DFT results

Within SevenNet-0 (machine-learned potential), Al2As4Ga3InN2 (Cm) is found to have a unit cell volume of 468.9 Å³ and a number of formula units Z of 2. Within PBEsol, Ta5W3 (R32) is found to have a unit cell volume (hexagonal axes) of 413.9 Å³ and a number of atoms in the cell of 24.